DFT results

Si(100)/Ca3WO6(010) heterojunction, lattice match 3
functional: r2SCAN+rVV10 with HSE06 band edges
VBM of Si relative to Ca3WO6: 4.07 eV
CBM of Si relative to Ca3WO6: 0.564 eV

CaZn3(CO3)4 (No. 155)
functional: DFT (r2SCAN)
remark: has imaginary modes; without LO-TO splitting
ω_max(Γ): 1486 cm-1

Co2Sb2O5 (No. 14)
functional: r2SCAN+U+rVV10
theoretical density: 5.53 g/cm3
formation energy ΔEcp relative to the most competing phases: 84 meV per atom

C8H8N2Se2 (C2/c), at 3 GPa
functional: HSE06+D3
calculated Eg: 1.51 eV

non-crystalline Si0.62Al0.38O1.16N0.43
functional: r2SCAN+rVV10
remark: a learned potential made the glass
density (d): 2.851 g/cm3
tensile modulus: 142.082 GPa
average cation coordination: 4.168
average bond distance: 1.739 Å
formation energy: -2.458 eV per atom

La2CoGaC (lanthanum cobalt gallium carbide) (No. 123)
functional: DFT (r2SCAN)
ħω_p (intraband, unscreened): 2.61 eV
minimum unscreened plasma energy over polarizations: 2.41 eV
energy of the lowest-lying plasmon: 13.17 eV
−Re(ε)/Im(ε) at a wavelength of 633 nm: 0.45
solar absorptance at zero transmittance: 40 %
luminous transmittance of a 10 nm thick film: 31 %

Ru5Si3 (ruthenium silicide) (No. 55)
functional: DFT (r2SCAN)
Ru 4d projected DOS at the Fermi level (states/eV per Ru atom): 0.89
Si 3p projected DOS at the Fermi level (states/eV per Si atom): 0.14

Bi2Te3 (bismuth(III) telluride) (No. 165)
functional: r2SCAN+D4
interlayer sliding barrier: 0.53 meV/Å²
energy barrier for interlayer sliding at the more resistant gap if two exist: 0.53 meV/Å²

AgCoF3 (silver cobalt fluoride) (No. 2)
functional: r2SCAN+U
atomic volume: 13.9 Å3/atom

rutile stannic oxide (No. 136)
functional: B3LYP
calculated Eg: 3.18 eV
observed: band gap = 3.7 eV (n-type)

intermetallic WRuCo2 (No. 119)
functional: DFT (PBEsol)
c12: 243.7 GPa
c13: 234.5 GPa
c33: 396.4 GPa
c44: 169.3 GPa
max. atomic spin moment ms: 0.895 μ_B
polycrystalline Poisson's ratio ν (Hill average): 0.303

KUCl5 (potassium uranium chloride) (No. 15)
functional: hybrid DFT (HSE06)
calculated Eg: 3.37 eV

intermetallic Ca2Ag5 (No. 72)
functional: DFT (r2SCAN)
distance between nearest silver atoms: 2.81 Å
minimum calcium–silver bond distance d_min: 3.07 Å

intermetallic PdPt3Zn (No. 11)
functional: DFT (r2SCAN)
electric field gradient Vzz at Pd: 2.15 ×10²¹ V/m²
Pd NQCC (absolute value): 34.3 MHz
highest ν_NQR(Pd): 10.1 MHz
electric field gradient Vzz at Zn: -2.63 ×10²¹ V/m²
EFG asymmetry parameter η at the Zn site: 0.31

Mn3FeO8 (R-3m)
functional: r2SCAN+U+rVV10 shifted to the HSE06 gap
optical absorption edge at 1 μm⁻¹ (direct transitions only): 3.11 eV
calculated absorption edge offset above Eg: 0.28 eV
optical absorption edge at 10 μm⁻¹ (direct transitions only): 3.61 eV
direct absorption coefficient at 589 nm: 0.00 per μm
ideal solar cell efficiency for a 0.5 μm thick absorber with direct absorption only: 3.0 %

intermetallic LaPd5Sn (No. 123)
functional: DFT (r2SCAN)
electric field gradient Vzz at La: -2.29 ×10²¹ V/m²
EFG asymmetry parameter η at the La site: 0.00
La NQCC (absolute value): 11.4 MHz
highest ν_NQR(La): 2.45 MHz
electric field gradient Vzz at Sn: -2.65 ×10²¹ V/m²
EFG asymmetry parameter η at the Sn site: 0.00